DFT results

* tetragonal Co1 Ti2 (I4/mmm): optB88-vdW total magnetic moment per formula unit 0.17 Bohr magnetons